Q: What does r²SCAN give for orthorhombic NiPdGe2 in Pmn2_1?
A: The interband imaginary permittivity ε″ at 0.5 eV is 43, the interband imaginary permittivity ε″ at 0.75 eV is 31, the interband imaginary permittivity ε″ at 1 eV is 23, the interband imaginary permittivity ε″ at 1.25 eV is 24, the interband imaginary permittivity ε″ at 1.5 eV is 24 and the interband imaginary permittivity ε″ at 2 eV is 25.

Task: estimate the r²SCAN result for tetragonal ScTi2Ni9 in P4/mmm.
Answer: interband imaginary permittivity ε″ at 3 eV 23 and interband imaginary permittivity ε″ at 5 eV 7.4

Task: estimate the r²SCAN result for tetragonal MoPdAu in I4mm.
Answer: interband imaginary permittivity ε″ at 3 eV 16 and interband imaginary permittivity ε″ at 5 eV 8.5

Task: estimate the r²SCAN result for rhombohedral LaCo2Ga in R-3m.
Answer: interband imaginary permittivity ε″ at 3 eV 11 and interband imaginary permittivity ε″ at 5 eV 5.9

Q: What does r²SCAN give for tetragonal Ta5VSb2 in P-4m2?
A: The interband imaginary permittivity ε″ at 0.5 eV is 80, the interband imaginary permittivity ε″ at 0.75 eV is 52, the interband imaginary permittivity ε″ at 1 eV is 36, the interband imaginary permittivity ε″ at 1.25 eV is 30, the interband imaginary permittivity ε″ at 1.5 eV is 34 and the interband imaginary permittivity ε″ at 2 eV is 28.

Task: estimate the r2SCAN+rVV10 result for rhombohedral PaOBrCl in R3m.
Answer: interband imaginary permittivity ε″ at 0.5 eV 13, interband imaginary permittivity ε″ at 0.75 eV 17, interband imaginary permittivity ε″ at 1 eV 4.9, interband imaginary permittivity ε″ at 1.25 eV 0.37, interband imaginary permittivity ε″ at 1.5 eV 0.64 and interband imaginary permittivity ε″ at 2 eV 0.00

Task: estimate the r²SCAN result for YO in Fddd.
Answer: interband imaginary permittivity ε″ at 0.5 eV 16, interband imaginary permittivity ε″ at 0.75 eV 29, interband imaginary permittivity ε″ at 1 eV 17, interband imaginary permittivity ε″ at 1.25 eV 11, interband imaginary permittivity ε″ at 1.5 eV 8.3 and interband imaginary permittivity ε″ at 2 eV 4.5

Q: What does r²SCAN give for tetragonal Y2MgRh4P3 in P-4m2?
A: The interband imaginary permittivity ε″ at 3 eV is 13 and the interband imaginary permittivity ε″ at 5 eV is 6.9.

Q: What does r²SCAN give for hexagonal Zr4C2BiP in P-6m2?
A: The interband imaginary permittivity ε″ at 3 eV is 11 and the interband imaginary permittivity ε″ at 5 eV is 9.6.

Task: estimate the r2SCAN+rVV10 result for rhombohedral In4Bi3 in R-3.
Answer: interband imaginary permittivity ε″ at 0.5 eV 124, interband imaginary permittivity ε″ at 0.75 eV 96, interband imaginary permittivity ε″ at 1 eV 67, interband imaginary permittivity ε″ at 1.25 eV 54, interband imaginary permittivity ε″ at 1.5 eV 44 and interband imaginary permittivity ε″ at 2 eV 31

Task: estimate the r²SCAN result for BaAg3 in R-3m.
Answer: interband imaginary permittivity ε″ at 0.5 eV 42, interband imaginary permittivity ε″ at 0.75 eV 52, interband imaginary permittivity ε″ at 1 eV 33, interband imaginary permittivity ε″ at 1.25 eV 21, interband imaginary permittivity ε″ at 1.5 eV 12 and interband imaginary permittivity ε″ at 2 eV 7.0

Task: estimate the r2SCAN+rVV10 result for monoclinic Zr4GeTe5 in C2/m.
Answer: interband imaginary permittivity ε″ at 3 eV 8.6 and interband imaginary permittivity ε″ at 5 eV 9.7

Task: estimate the r²SCAN result for orthorhombic Ti3Ta2MoB4 in Amm2.
Answer: interband imaginary permittivity ε″ at 3 eV 16 and interband imaginary permittivity ε″ at 5 eV 12

Task: estimate the r²SCAN result for La2Rh3Ir in R-3m.
Answer: interband imaginary permittivity ε″ at 0.5 eV 68, interband imaginary permittivity ε″ at 0.75 eV 62, interband imaginary permittivity ε″ at 1 eV 53, interband imaginary permittivity ε″ at 1.25 eV 55, interband imaginary permittivity ε″ at 1.5 eV 47 and interband imaginary permittivity ε″ at 2 eV 25

Q: What does r²SCAN give for cubic CaAu4As in F-43m?
A: The interband imaginary permittivity ε″ at 0.5 eV is 16, the interband imaginary permittivity ε″ at 0.75 eV is 26, the interband imaginary permittivity ε″ at 1 eV is 24, the interband imaginary permittivity ε″ at 1.25 eV is 12, the interband imaginary permittivity ε″ at 1.5 eV is 10 and the interband imaginary permittivity ε″ at 2 eV is 28.

Q: What does r²SCAN give for tetragonal YPtSi in I4_1md?
A: The interband imaginary permittivity ε″ at 3 eV is 6.3 and the interband imaginary permittivity ε″ at 5 eV is 8.9.

Task: estimate the r²SCAN result for La2NiZn in P21/m.
Answer: interband imaginary permittivity ε″ at 3 eV 11 and interband imaginary permittivity ε″ at 5 eV 5.0

Task: estimate the r²SCAN result for orthorhombic IrCuZn4 in Cmcm.
Answer: interband imaginary permittivity ε″ at 3 eV 12 and interband imaginary permittivity ε″ at 5 eV 11

Task: estimate the r²SCAN result for PtAu2Sn4 in C2/m.
Answer: interband imaginary permittivity ε″ at 0.5 eV 61, interband imaginary permittivity ε″ at 0.75 eV 61, interband imaginary permittivity ε″ at 1 eV 45, interband imaginary permittivity ε″ at 1.25 eV 38, interband imaginary permittivity ε″ at 1.5 eV 31 and interband imaginary permittivity ε″ at 2 eV 26

Task: estimate the r²SCAN result for tetragonal BaAl2Ge2 in I4/mmm.
Answer: interband imaginary permittivity ε″ at 0.5 eV 27, interband imaginary permittivity ε″ at 0.75 eV 9.8, interband imaginary permittivity ε″ at 1 eV 6.7, interband imaginary permittivity ε″ at 1.25 eV 5.5, interband imaginary permittivity ε″ at 1.5 eV 11 and interband imaginary permittivity ε″ at 2 eV 18

Q: What does r²SCAN give for cubic ScCu4In in F-43m?
A: The interband imaginary permittivity ε″ at 3 eV is 12 and the interband imaginary permittivity ε″ at 5 eV is 9.1.

Task: estimate the r²SCAN result for LaMgRh in Pnma.
Answer: interband imaginary permittivity ε″ at 3 eV 15 and interband imaginary permittivity ε″ at 5 eV 6.0

Task: estimate the r²SCAN result for tetragonal La4Ag3Si in P4/mmm.
Answer: interband imaginary permittivity ε″ at 0.5 eV 55, interband imaginary permittivity ε″ at 0.75 eV 49, interband imaginary permittivity ε″ at 1 eV 32, interband imaginary permittivity ε″ at 1.25 eV 24, interband imaginary permittivity ε″ at 1.5 eV 18 and interband imaginary permittivity ε″ at 2 eV 16

Task: estimate the r²SCAN result for cubic CaLaPdPt in F-43m.
Answer: interband imaginary permittivity ε″ at 0.5 eV 12, interband imaginary permittivity ε″ at 0.75 eV 6.7, interband imaginary permittivity ε″ at 1 eV 8.8, interband imaginary permittivity ε″ at 1.25 eV 21, interband imaginary permittivity ε″ at 1.5 eV 20 and interband imaginary permittivity ε″ at 2 eV 15